Crystal	Symmetry	Theory	Result
monoclinic Sc2Hf3N4	C2/m	r2SCAN meta-GGA	volume of the unit cell 230.4 Å³; number of atoms in the cell 18
BiRuF7	I4/m	r²SCAN+rVV10	cell volume V 523.4 Å³; number of atoms in the cell 36
monoclinic Ag5VF8	C2	PBE+U	unit cell volume 462.3 Å³; number of formula units Z 2
orthorhombic La3Ag4Ga4	Immm	r2SCAN meta-GGA	conventional cell volume 504.7 Å³; number of atoms in the cell 22; volume per atom 22.94 Å³
Mg3ZnS4	Cmmm	DFT (PBEsol)	unit cell volume 271.8 Å³; number of formula units Z 2; volume per atom 16.99 Å³
6H-BaRuO3	-	r2SCAN meta-GGA	conventional cell volume 403.5 Å³; number of formula units Z 6; volume per atom 13.45 Å³
monoclinic InGa3Al4N8	Pm	DFT (PBEsol)	cell volume 182.1 Å³; number of atoms in the cell 16
hexagonal ScRh3B2	P6/mmm	r2SCAN meta-GGA	unit-cell volume 75.36 Å³; number of atoms in the cell 6; volume per atom 12.56 Å³
tetragonal Sc2Ag2Cu2CdIn	P-4m2	DFT-LDA	unit-cell volume 133.4 Å³; number of formula units Z 1; volume per atom 16.68 Å³
RhPtZn2	Fm-3m	r2SCAN meta-GGA	cell volume V 218.1 Å³; number of formula units Z 4
TaHS	P-3m1	r2SCAN meta-GGA	unit cell volume (Z = 2) 84.12 Å³; volume per atom 14.02 Å³
rhombohedral CrBr3	R-3	PBE+U	cell volume (hexagonal axes) 779.8 Å³; number of formula units Z 6; volume per atom 32.49 Å³
cubic Ti3Cu	Pm-3n	PET-MAD-S 1.6 (machine-learned potential)	conventional cell volume 122.9 Å³; number of formula units Z 2
tetragonal InAs	P42/mnm	GFN1-xTB (tight binding)	unit cell volume 239.3 Å³; number of atoms in the cell 8; volume per atom 29.92 Å³
tetragonal Na2CuNbS4	I-42m	HSEsol	unit cell volume (Z = 2) 377.2 Å³
tetragonal HgZnTe2	P-4m2	r2SCAN meta-GGA	cell volume 127.4 Å³; number of formula units Z 1